| compound | symmetry | system | theory | remark | result |
|---|---|---|---|---|---|
| In2TeSe2 | #12 | p-type transport | r2SCAN + SOC | The undoped crystal's own electrons and holes change the coefficient by 10 μV/K or more up to 10¹⁸ per cm³ at 600 K and up to 10¹⁹ at 900 K, and the second set's often at heavier doping and lower temperature too. Those values, of which some even have their sign reversed, hang on the gap, and on giving electrons and holes the same relaxation time. r2SCAN usually makes a gap too narrow. HSE06 gives these bands a gap of 0.91 eV | maximum PF/τ at room temperature 9.9 ×10¹⁰ W/(m K² s); maximum PF/τ at 600 K 15 ×10¹⁰ W/(m K² s); maximum PF/τ at 900 K 18 ×10¹⁰ W/(m K² s) |
| SiSeS | #46 | free carriers (electrons) | r2SCAN + SOC | - | maximum PF/τ at room temperature 5.3 ×10¹⁰ W/(m K² s); maximum PF/τ at 600 K 14 ×10¹⁰ W/(m K² s); maximum PF/τ at 900 K 25 ×10¹⁰ W/(m K² s) |
| Cs2Pd3S4 (cesium palladium sulfide) | #69 | p-type transport | r2SCAN + SOC | The undoped crystal's own electrons and holes change the coefficient by 10 μV/K or more up to 10¹⁸ per cm³ at 900 K, and the second set's often at heavier doping and lower temperature too. Those values hang on the gap, and on giving electrons and holes the same relaxation time. r2SCAN usually makes a gap too narrow. HSE06 gives these bands a gap of 2.35 eV | maximum PF/τ at room temperature 7.4 ×10¹⁰ W/(m K² s); maximum PF/τ at 600 K 10 ×10¹⁰ W/(m K² s); maximum PF/τ at 900 K 11 ×10¹⁰ W/(m K² s) |
| CuGaI4 (copper gallium iodide) | #82 | free carriers (electrons) | r2SCAN + SOC | - | maximum PF/τ at room temperature 10 ×10¹⁰ W/(m K² s); maximum PF/τ at 600 K 24 ×10¹⁰ W/(m K² s); maximum PF/τ at 900 K 30 ×10¹⁰ W/(m K² s) |
| KNdTe2 (potassium neodymium telluride) | #166 | free carriers (electrons) | r2SCAN + SOC | - | maximum PF/τ at room temperature 13 ×10¹⁰ W/(m K² s); maximum PF/τ at 600 K 35 ×10¹⁰ W/(m K² s); maximum PF/τ at 900 K 62 ×10¹⁰ W/(m K² s) |
| Ca3Lu4O9 (calcium lutetium oxide) | #146 | p-type transport | r2SCAN + SOC | The holes are so heavy that they may hop rather than move in bands, which the calculation assumes | maximum PF/τ at room temperature 5.5 ×10¹⁰ W/(m K² s); maximum PF/τ at 600 K 6.5 ×10¹⁰ W/(m K² s); maximum PF/τ at 900 K 6.2 ×10¹⁰ W/(m K² s) |
| CaZrGe2O7 | #5 | free carriers (electrons) | HSE06 + SOC | - | maximum PF/τ at room temperature 2.9 ×10¹⁰ W/(m K² s); maximum PF/τ at 600 K 7.7 ×10¹⁰ W/(m K² s); maximum PF/τ at 900 K 13 ×10¹⁰ W/(m K² s) |
| Sn3O4 | P42/mbc | electrons | r2SCAN + SOC | - | maximum PF/τ at room temperature 6.2 ×10¹⁰ W/(m K² s); maximum PF/τ at 600 K 14 ×10¹⁰ W/(m K² s); maximum PF/τ at 900 K 22 ×10¹⁰ W/(m K² s) |
| In2GeTe4 | #121 | free carriers (electrons) | r2SCAN + SOC | The undoped crystal's own electrons and holes change the coefficient by 10 μV/K or more up to 10¹⁹ per cm³ at 300 K, up to 10²⁰ at 600 K and up to 10²⁰ at 900 K, and the second set's often at heavier doping and lower temperature too. Those values hang on the gap, and on giving electrons and holes the same relaxation time. r2SCAN usually makes a gap too narrow. HSE06 gives these bands a gap of 0.29 eV | (S²σ/τ)_max at T = 600 K subject to abs(S) ≥ 100 μV/K 19 ×10¹⁰ W/(m K² s) |
| ScInS2 | R-3m | electrons | HSE06 + SOC | - | maximum PF/τ at room temperature 11 ×10¹⁰ W/(m K² s); maximum PF/τ at 600 K 34 ×10¹⁰ W/(m K² s); maximum PF/τ at 900 K 61 ×10¹⁰ W/(m K² s) |
| CaAu2(SO4)4 | #12 | free carriers (electrons) | r2SCAN + SOC | The electrons are so heavy that they may hop rather than move in bands, which the calculation assumes | maximum PF/τ at room temperature 3.1 ×10¹⁰ W/(m K² s); maximum PF/τ at 600 K 3.4 ×10¹⁰ W/(m K² s); maximum PF/τ at 900 K 3.6 ×10¹⁰ W/(m K² s) |
| double perovskite NaBa2IO6 | - | p-type transport | HSE06 + SOC | - | maximum PF/τ at room temperature 32 ×10¹⁰ W/(m K² s); maximum PF/τ at 600 K 47 ×10¹⁰ W/(m K² s); maximum PF/τ at 900 K 50 ×10¹⁰ W/(m K² s) |
| Pr-Cu-Pb compound PrCuPb | #194 | free carriers (electrons) | r2SCAN + SOC | The undoped crystal's own electrons and holes change the coefficient by 10 μV/K or more up to 10²¹ per cm³ at 300 K, up to 10²¹ at 600 K and up to 10²¹ at 900 K, and the second set's often at heavier doping and lower temperature too. Those values hang on the overlap, and on giving electrons and holes the same relaxation time. r2SCAN can close a real gap. In the DFT code and without spin-orbit coupling, HSE06 gives these bands no gap | maximum PF/τ at room temperature 1.9 ×10¹⁰ W/(m K² s); maximum PF/τ at 600 K 5.4 ×10¹⁰ W/(m K² s); maximum PF/τ at 900 K 10 ×10¹⁰ W/(m K² s) |
| ordered Ga0.5Al0.5F3 | #148 | p-type transport | HSE06 + SOC | The holes are so heavy that they may hop rather than move in bands, which the calculation assumes | maximum PF/τ at room temperature 22 ×10¹⁰ W/(m K² s); maximum PF/τ at 600 K 30 ×10¹⁰ W/(m K² s); maximum PF/τ at 900 K 29 ×10¹⁰ W/(m K² s) |
| CrW3O12 (chromium tungsten oxide) | #1 | p-type transport | r2SCAN + SOC | - | maximum PF/τ at room temperature 20 ×10¹⁰ W/(m K² s); maximum PF/τ at 600 K 42 ×10¹⁰ W/(m K² s); maximum PF/τ at 900 K 49 ×10¹⁰ W/(m K² s) |
| ZnAlPSe | #160 | p-type transport | HSE06 + SOC | - | maximum PF/τ at room temperature 12 ×10¹⁰ W/(m K² s); maximum PF/τ at 600 K 41 ×10¹⁰ W/(m K² s); maximum PF/τ at 900 K 76 ×10¹⁰ W/(m K² s) |
| Zn3P2S8 | #118 | free carriers (electrons) | HSE06 + SOC | - | maximum PF/τ at room temperature 5.6 ×10¹⁰ W/(m K² s); maximum PF/τ at 600 K 14 ×10¹⁰ W/(m K² s); maximum PF/τ at 900 K 22 ×10¹⁰ W/(m K² s) |
| beta-Li3TaO4 | C2/c | electrons | r2SCAN + SOC | - | maximum PF/τ at room temperature 9.8 ×10¹⁰ W/(m K² s); maximum PF/τ at 600 K 16 ×10¹⁰ W/(m K² s); maximum PF/τ at 900 K 18 ×10¹⁰ W/(m K² s) |
| Sm-Cu-Sn compound SmCuSn | #186 | p-type transport | r2SCAN + SOC | The undoped crystal's own electrons and holes change the coefficient by 10 μV/K or more up to 10²⁰ per cm³ at 300 K, up to 10²⁰ at 600 K and up to 10²¹ at 900 K, and the second set's often at heavier doping and lower temperature too. Those values, of which some even have their sign reversed, hang on the overlap, and on giving electrons and holes the same relaxation time. r2SCAN can close a real gap. In the DFT code and without spin-orbit coupling, HSE06 gives these bands no gap | maximum PF/τ at room temperature 0.084 ×10¹⁰ W/(m K² s); maximum PF/τ at 600 K 1.2 ×10¹⁰ W/(m K² s); maximum PF/τ at 900 K 2.8 ×10¹⁰ W/(m K² s) |
| HgGeSe | #156 | free carriers (electrons) | r2SCAN + SOC | The undoped crystal's own electrons and holes change the coefficient by 10 μV/K or more up to 10¹⁹ per cm³ at 300 K, up to 10¹⁹ at 600 K and up to 10²⁰ at 900 K, and the second set's often at heavier doping and lower temperature too. Those values hang on the gap, and on giving electrons and holes the same relaxation time. r2SCAN usually makes a gap too narrow. HSE06 gives these bands a gap of 0.20 eV | (S²σ/τ)_max at T = 600 K subject to abs(S) ≥ 100 μV/K 29 ×10¹⁰ W/(m K² s); (S²σ/τ)_max at T = 900 K subject to abs(S) ≥ 100 μV/K 66 ×10¹⁰ W/(m K² s) |
| C10H24BrN2NaO5 | C2 | electrons | r2SCAN + SOC | The electrons are so heavy that they may hop rather than move in bands, which the calculation assumes | maximum PF/τ at room temperature 7.5 ×10¹⁰ W/(m K² s); maximum PF/τ at 600 K 7.7 ×10¹⁰ W/(m K² s); maximum PF/τ at 900 K 7.7 ×10¹⁰ W/(m K² s) |
| AgHg2AlSe4 (silver mercury aluminum selenide) | #121 | free carriers (electrons) | r2SCAN + SOC | The undoped crystal's own electrons and holes change the coefficient by 10 μV/K or more up to 10¹⁸ per cm³ at 600 K and up to 10¹⁸ at 900 K, and the second set's often at heavier doping and lower temperature too. Those values hang on the gap, and on giving electrons and holes the same relaxation time. r2SCAN usually makes a gap too narrow. HSE06 gives these bands a gap of 0.93 eV | maximum PF/τ at room temperature 0.94 ×10¹⁰ W/(m K² s); maximum PF/τ at 600 K 2.6 ×10¹⁰ W/(m K² s); maximum PF/τ at 900 K 5.0 ×10¹⁰ W/(m K² s) |
| CaLaBiTe | R3m | electrons | HSE06 + SOC | - | maximum PF/τ at room temperature 9.9 ×10¹⁰ W/(m K² s); maximum PF/τ at 600 K 26 ×10¹⁰ W/(m K² s); maximum PF/τ at 900 K 46 ×10¹⁰ W/(m K² s) |
| C12H12F4O8Zn | #2 | p-type transport | r2SCAN + SOC | The holes are so heavy that they may hop rather than move in bands, which the calculation assumes | maximum PF/τ at room temperature 1.4 ×10¹⁰ W/(m K² s); maximum PF/τ at 600 K 1.1 ×10¹⁰ W/(m K² s); maximum PF/τ at 900 K 2.1 ×10¹⁰ W/(m K² s) |